Calculated properties

DFT-PBEsol predicts that Ag3Ta (space group P4/mmm, #123) has a cell volume of 68.59 Å³ and a number of atoms in the cell of 4.
r2SCAN+rVV10 predicts that W3V2CN4 (space group P3m1, #156) has a unit cell volume (Z = 1) of 95.84 Å³.
DFT-r2SCAN predicts that Ti2VCu (space group P42/mmc) has a unit cell volume (8 atoms) of 115.0 Å³ and a volume per atom of 14.37 Å³.
DFT-PBEsol gives AlScN2 (space group P4/mmm, #123) a unit-cell volume of 39.66 Å³ and a number of formula units Z of 1.
DFT-r2SCAN predicts that SnSi5C3Ge3 (space group Cm, #8) has a unit-cell volume of 381.1 Å³ and a number of formula units Z of 2.
DFT-r2SCAN predicts that AlMn (space group I41/amd, #141) has a cell volume V (8 atoms) of 111.4 Å³.
rev-vdW-DF2 gives MoTaSe2Te2 (space group P-6m2, #187) a conventional cell volume (Z = 1) of 140.9 Å³.
DFT-r2SCAN gives SrPbAl4O14B4 (space group R-3, #148) a unit-cell volume (hexagonal axes) of 1012 Å³ and a number of atoms in the cell of 72.
DFT-PBE predicts that Sc4Y3N7 (space group C2/m, #12) has a volume of the unit cell of 361.7 Å³ and a number of formula units Z of 2.
DFT-r2SCAN gives Pd4Mg3LiSb4 (space group P-43m, #215) a unit cell volume of 246.1 Å³ and a number of atoms in the cell of 12.
DFT-r2SCAN predicts that In12AuPtSr2 (space group I4/mmm, #139) has a volume of the conventional unit cell (32 atoms) of 844.0 Å³ and a volume per atom of 26.38 Å³.
SevenNet-0 (machine-learned potential) predicts that AlTa2Zr3C2 (space group P3m1, #156) has a volume of the conventional unit cell (Z = 1) of 136.2 Å³.
DFT-r2SCAN predicts that Al3Ti2 (space group Fdd2, #43) has a unit cell volume (Z = 8) of 640.4 Å³ and a volume per atom of 16.01 Å³.
DFT-r2SCAN predicts that TiTlAuAg2Te4 (space group P-42m, #111) has a conventional cell volume (Z = 1) of 300.2 Å³.
DFT-r2SCAN predicts that K2NiF4-type VSr2O4 has a conventional cell volume of 182.8 Å³ and a number of formula units Z of 2.
DFT-r2SCAN predicts that NiRb2As2 (space group Pnma, #62) has a cell volume (Z = 4) of 604.4 Å³.
DFT-HSE06 predicts that Lu3Cu2AgO6 (space group C2/m) has a unit cell volume (24 atoms) of 361.7 Å³.
DFT-r2SCAN predicts that Mg2Rh3Al (space group Cmmm) has a unit cell volume (Z = 2) of 169.4 Å³.
DFT-r2SCAN gives Sn3Co4MnTi3Sb (space group P-43m, #215) a cell volume V of 203.5 Å³ and a number of formula units Z of 1.
r2SCAN+rVV10 gives Al2ZnGeP4 (space group Pmn21, #31) a cell volume (Z = 2) of 321.9 Å³.
DFT-PBE predicts that Ga3AlP4 (space group P-43m, #215) has a unit cell volume of 169.7 Å³ and a number of formula units Z of 1.
PET-MAD-S 1.6 (machine-learned potential) predicts that MoHfS5 (space group I4mm, #107) has a cell volume V (14 atoms) of 484.0 Å³.
DFT-PBEsol gives BSi2As (space group I-42d, #122) a unit cell volume of 258.6 Å³ and a number of formula units Z of 4.
DFT-r2SCAN gives ZnO (space group F-43m) a cell volume V of 94.92 Å³, a number of formula units Z of 4 and a volume per atom of 11.87 Å³.